Simulation summary

Sr3SnSe4 (strontium tin selenide) (R3m, No. 160); r²SCAN+rVV10; magnetic moment: 0.00 μB/formula unit
GdRh intermetallic (Pm-3m, No. 221); vdW-DF2; magnetic moment: 6.97 μB/formula unit
Mn2Ag4GaSi (manganese silver gallium silicide) (R-3m, No. 166); LDA (remark: another spin order may be lower); magnetic moment: 8.06 μB/formula unit
Fe2AgAl3 (P4/mmm); r²SCAN; magnetic moment: 0.00 μB/formula unit
HfVF6 (Fm-3m); SCAN+rVV10 (remark: other calculations of this phase find no net moment); magnetic moment: 3.00 μB/formula unit
K3Pa2UN6 (potassium protactinium uranium nitride) (C2/m, No. 12); r²SCAN; magnetic moment: 0.00 μB/formula unit
B2 TiRu; r²SCAN; magnetic moment: 0.00 μB/formula unit
V2O3H(OH)2 (C2/m, No. 12); r²SCAN; magnetic moment: 3.0 μB/formula unit
TlLuTe2 (thallium lutetium telluride) (R3m, No. 160); r²SCAN+rVV10; magnetic moment: 0.00 μB/formula unit
ErPt2Si (erbium platinum silicide) (Pnma, No. 62); GGA-PBE (remark: 4f moments left out); magnetic moment: 0.00 μB/formula unit
MgHf5N6 (magnesium hafnium nitride) (C2/m, No. 12); r²SCAN; magnetic moment: 0.00 μB/formula unit
BiAsS3 (P2_1/m, No. 11); r²SCAN+rVV10; magnetic moment: 0.00 μB/formula unit
RbKO (rubidium potassium oxide) (R-3m, No. 166); rev-vdW-DF2; magnetic moment: 0.00 μB/formula unit
Y2NiPt3Al4 intermetallic (P-4m2, No. 115); r²SCAN; magnetic moment: 0.00 μB/formula unit
Ce2GeBr2 (P-3m1); r²SCAN+D3(BJ) (remark: another spin order may be lower); magnetic moment: 1.99 μB/formula unit
HfTaFe4 (P63mc); GGA-PBEsol; magnetic moment: 5.71 μB/formula unit